Task: estimate the r2SCAN+U result for F5 Fe1 Mg1 (C2/c).
Answer: formation enthalpy -3.10 eV atom⁻¹

Task: estimate the rVV10 result for Te6 Ti1 V1 Zr1 (Cm).
Answer: formation enthalpy -0.56 eV atom⁻¹

Task: estimate the r2SCAN result for Ta5Nb5Mo2 (P4/mmm).
Answer: formation enthalpy -0.07 eV atom⁻¹

Q: What does r2SCAN give for NiPdS2 (P-4m2)?
A: The formation enthalpy is -0.44 eV atom⁻¹.